Calculated properties

crystal & symmetry & functional & result \\
\hline
Hf4ON & P21/c & r²SCAN & closest Hf–N contact distance 2.21 Å; closest Hf–O contact distance 2.25 Å \\
CeEuAgTe2Se & Cmcm & r²SCAN+rVV10 & closest Ag–Se contact distance 2.69 Å; closest Ag–Te contact distance 2.78 Å; closest Ce–Se contact distance 3.02 Å; closest Eu–Se contact distance 3.09 Å \\
Sc$_{2}$PS & R$\bar{3}$m & r²SCAN & closest Sc–P contact distance 2.60 Å; closest Sc–S contact distance 2.67 Å \\
Ca$_{2}$IrPdZn intermetallic & Imm2 & r²SCAN & closest Ir–Zn contact distance 2.51 Å; closest Pd–Zn contact distance 2.62 Å; closest Ca–Pd contact distance 3.00 Å \\
SrPd2SnSb & P4/nmm & r²SCAN & closest Pd–Sb contact distance 2.65 Å; closest Pd–Sn contact distance 2.71 Å; closest Sr–Sb contact distance 3.48 Å \\
LaAs$_{2}$ (lanthanum diarsenide) & Cc & r²SCAN & minimum As–As interatomic distance 2.45 Å; closest La–As contact distance 3.06 Å \\
TaNi$_{5}$Zn$_{4}$ intermetallic & P4/mmm & r²SCAN & closest Ni–Zn contact distance 2.48 Å; closest Ta–Ni contact distance 2.67 Å \\
ZnSn$_{2}$Bi intermetallic & R3m & r²SCAN+rVV10 & closest Zn–Sn contact distance 2.79 Å; closest Sn–Bi contact distance 3.16 Å \\